Calculated properties

Mg6AlSn (No. 123); DFT (r2SCAN); unit cell volume (8 atoms): 171.8 Å³
Pd5Te (No. 65); DFT (PBEsol); unit cell volume (12 atoms): 186.8 Å³
SrCaTi2O6 (No. 44); DFT (r2SCAN); unit cell volume: 231.6 Å³; number of formula units Z: 2
TaNbCN (No. 8); DFT (PBEsol); unit cell volume: 346.8 Å³; number of formula units Z: 8; volume per atom: 10.84 Å³
ZnBe4Se4S (No. 4); r2SCAN+rVV10; unit cell volume (Z = 2): 348.8 Å³
Sr2GeI6 (No. 166); HSE06+D3(BJ); unit cell volume (hexagonal axes, Z = 3): 1069 Å³
PtTiF4 (No. 14); r2SCAN+U; unit cell volume (72 atoms): 967.7 Å³
calcium chloride (CaCl2) (No. 65); hybrid DFT (HSE06); unit cell volume: 542.2 Å³; number of formula units Z: 6
boron oxide (B2O3) (No. 169); r2SCANh; unit cell volume: 213.9 Å³; number of formula units Z: 6
NaAcSb2 (No. 11); r2SCAN+rVV10; unit cell volume: 251.6 Å³; number of atoms in the cell: 8
MnFeCo2Ni4 (No. 25); SevenNet-0 (machine-learned potential); unit cell volume: 89.56 Å³; number of formula units Z: 1
NaMg3AlTe5 (P213); r2SCAN+rVV10; unit cell volume (Z = 4): 1266 Å³
NaLi2AlF6 (R-3); MS-B86bl; unit cell volume (hexagonal axes, Z = 3): 332.2 Å³
Sc3Ir2 (I4/mcm); DFT (r2SCAN); unit cell volume: 2607 Å³; number of formula units Z: 28
Na5MgSiAs (P-6m2); DFT (PBE); unit cell volume: 196.6 Å³; number of atoms in the cell: 8
InGa4AlP6 (No. 8); GFN1-xTB (tight binding); unit cell volume: 545.5 Å³; number of atoms in the cell: 24
Ba2Pt4CuGe3 (No. 115); PET-MAD-S 1.6 (machine-learned potential); unit cell volume: 204.6 Å³; number of formula units Z: 1
Zn5SSe4 (No. 82); DFT (r2SCAN); unit cell volume (20 atoms): 441.2 Å³
(HF)3(NF3) (No. 148); r2SCAN+D3; unit cell volume (hexagonal axes): 682.8 Å³; number of atoms in the cell: 60
carbon diselenide (CSe2) (No. 64); HSE06+D3; unit cell volume (12 atoms): 395.4 Å³
HfTiH6 (No. 53); DFT (r2SCAN); unit cell volume: 101.0 Å³; number of formula units Z: 2
SrCaTiO4 (No. 63); DFT (PBEsol); unit cell volume: 360.3 Å³; number of atoms in the cell: 28; volume per atom: 12.87 Å³
CsMnNiF5 (C2/c); PBE+U; unit cell volume (32 atoms): 518.7 Å³; volume per atom: 16.21 Å³
Nb3Mn2CoSi3 (Amm2); DFT (PBE); unit cell volume (18 atoms): 249.5 Å³; volume per atom: 13.86 Å³